{"formula": "ScPdCuAu", "sg": "I-4m2", "xc": "DFT (r2SCAN)", "ΔE_hull [meV per atom]": 68, "cohesive energy [eV atom⁻¹]": 4.49, "total DOS at the Fermi energy [per eV per atom]": 0.38, "Sommerfeld constant without mass enhancement [mJ/(mol K²)]": 3.56, "crystallographic density D_x [g/cm^3]": 10.86, "formation energy with SOC [eV atom⁻¹]": -0.638}